Calculated properties

## CuBaTeO6 [P-31c]
PBEsol results
V/N: 14.6 Å^3/atom

## Ba2Y2O5 [Pnma]
r2SCAN results
bulk modulus K: 89 GPa

## C6H15SSb [P31c]
r²SCAN+rVV10 shifted to the HSE06 gap results
RI (long-wavelength limit): 1.74
electronic part of the relative permittivity (εel): 3.03
n at 589 nm: 1.77
long-wavelength birefringence: 0.066
optical birefringence at 589 nm: 0.074
Vd: 33

## CdAg2O4 [I4_1/a], Co incorporated on the Cd sublattice (Co_Cd)
r²SCAN with HSE06 band edges results
remark: further charges may be stable
unpaired electron number in the q = +1 state: 4
unpaired electron number in the q = 0 state: 3

## SnPt4Pd2 [P1]
r2SCAN results
resistivity–mean free path product along the worst axis: 21.7 ×10⁻¹⁶ Ω m²

## Sr3B2Se6 [C2/c], at 300 K
r²SCAN+rVV10 results
cubic-to-harmonic force ratio in percent at classical thermal displacements: 18
percentage of the inverse lifetime of heat-carrying phonons due to four-phonon collisions: 7
coherence contribution to lattice thermal conductivity in percent: 15

## Cu2SrGeSi [I4mm]
MS-PBEl results
remark: doubtful: it includes the strain energy of another functional's geometry
formation energy: -0.33 eV per atom

## Ga4In3P5As2 [Cm], neutral F interstitial (F_i), 42-atom cell, from the pure elements
r²SCAN+D3(BJ)-ATM results
defect formation energy: -1.53 eV

## C10H16N4O7Zn [P-1]
r2SCAN results
non-SOC r2SCAN band gap: 3.66 eV

## Pd2GeAs [Pmc21]
r2SCAN results
CIELAB lightness L*: 79
a*: 0.00
b* value: 3
CIE 1976 a,b chroma: 3

## SnTi2Ca2O8 [C2/m]
HSE06 results
calculated Eg^dir: 4.891 eV

## HfCuMgO4 [Imma]
MACE-MPA-0 (machine-learned potential) results
formation energy: -2.45 eV per atom

## Ag2ScYGe2 [P3m1]
r2SCAN results
remark: metallic, and in good metals electrons carry most of the heat
bulk-to-shear modulus ratio: 1.90
longitudinal acoustic velocity: 4.78 km/s
S-wave velocity VS: 2.66 km/s
average acoustic velocity: 2.96 km/s
Debye temperature (ΘD): 325 K
amorphous limit of the lattice thermal conductivity: 0.76 W/(m K)

## spinel Al2HgS4, at 300 K
r2SCAN results
κph: 3.6 W/(m K)
isotope-pure lattice thermal conductivity (LTC): 3.6 W/(m K)
lattice contribution to the thermal conductivity with 100 nm grains: 2.7 W/(m K)
phonon thermal diffusivity: 1.9 mm²/s
isochoric heat capacity per unit volume: 1.86 MJ/(m³ K)
anharmonic linewidth/frequency (heat-capacity-weighted, %): 2.3

## SnCu2PbCaTe4 [P1]
r²SCAN+rVV10 results
formation energy: -0.57 eV per atom

## MgH2Se2O8 [P2_1/c]
r2SCAN results
one-dimensional rms displacement of Mg atoms at 298 K: 0.101 Å
one-dimensional rms displacement of H atoms at 298 K: 0.182 Å
one-dimensional rms displacement of Se atoms at 298 K: 0.097 Å
one-dimensional rms displacement of O atoms at 298 K: 0.131 Å

## HgI [I4/mmm]
r²SCAN+D3(BJ) results
lowest zone-center optical phonon frequency (negative if imaginary): 18.51 1/cm

## WCaSr2O6 [Fm-3m], electrons
HSE06 + SOC results
maximum power factor per unit relaxation time (PF/τ) at 300 K: 30 ×10¹⁰ W/(m K² s)
maximum power factor per unit relaxation time (PF/τ) at 600 K: 61 ×10¹⁰ W/(m K² s)
maximum power factor per unit relaxation time (PF/τ) at 900 K: 81 ×10¹⁰ W/(m K² s)

## Ca3Si8P14 [P21/c], As on P's site, site 4e at 0.41 0.1 0.29, in the growth that favours it most
r²SCAN with HSE06 band edges results
formation energy at the VBM for charge state 0: -0.08 eV

## double perovskite strontium aluminum niobate
G0W0+BSE results
Eb (lowest direct exciton): 0.750 eV
index of refraction at 589 nm (excitons included): 2.151

## Sr3BaCl8 [I4/mmm]
r²SCAN+rVV10 results
formation energy: -2.94 eV per atom

## Am2Mn2BaO7 [I4/mmm]
HSE06 results
maximum magnitude of the atomic-sphere moment μ(Am): 5.38 Bohr magnetons
maximum magnitude of the atomic-sphere moment μ(Mn): 3.47 Bohr magnetons

## FeTaTi4 [C2/m]
r2SCAN results
Ti 3d PDOS at EF (states/eV/Ti atom): 0.89
Ta 5d PDOS at EF (states/eV/Ta atom): 0.68
Fe 3d PDOS at EF (states/eV/Fe atom): 0.28

## Zn2Zr5 [C2/c]
r2SCAN results
electric field gradient Vzz at Zn: -2.66 ×10²¹ V/m²
zinc electric field gradient (EFG) asymmetry parameter: 0.43
absolute value of the nuclear quadrupole coupling constant of zinc: 7.85 MHz
highest ν_NQR(Zn): 2.28 MHz

## Ti4CdCu3O12 [Im-3]
r2SCAN results
F_vib(50 K): 64 meV per atom
F_vib(100 K): 63 meV per atom
F_vib(200 K): 54 meV per atom
F_vib(298 K): 37 meV per atom
F_vib(600 K): -49 meV per atom
F_vib(1000 K): -220 meV per atom

## Ga5O6N [C2/m]
r²SCAN+rVV10 results
bulk modulus K: 161 GPa

## Sc4SeS5 [C2/m], S vacancy (V_S), site 4i at 0.34 0 0.67, in the growth that favours it most
r²SCAN with HSE06 band edges results
remark: further charges may be stable
formation energy at the VBM for charge state +2: -1.90 eV
formation energy at the VBM for charge state +1: -0.98 eV
formation energy at the VBM for charge state 0: -0.01 eV

## Cu2Ni3Hf2 [C2/m]
r2SCAN results
interband part of Im ε(ω) at a photon energy of 0.5 eV: 91
interband part of Im ε(ω) at a photon energy of 0.75 eV: 64
interband part of Im ε(ω) at a photon energy of 1 eV: 42
interband part of Im ε(ω) at a photon energy of 1.25 eV: 31
interband part of Im ε(ω) at a photon energy of 1.5 eV: 26
interband part of Im ε(ω) at a photon energy of 2 eV: 17

## TiBaOF4 [Pca2_1]
HSE06 results
calculated band-gap energy: 6.03 eV

## Pd9Ti2Zr [P4/mmm]
r2SCAN results
avg. Bader vol. (Zr): 12.3 Å3
avg. Bader vol. (Ti): 9.7 Å3
avg. Bader vol. (Pd): 16.7 Å3

## PdDy2BaO5 [P4/mbm], Pd vacancy (V_Pd), in the growth that favours it most
r²SCAN with HSE06 band edges results
remark: further charges may be stable
midgap formation energy: 0.72 eV

## magnesiochromite (magnesium chromite)
r²SCAN+U results
cV(298 K): 0.641 J g⁻¹ K⁻¹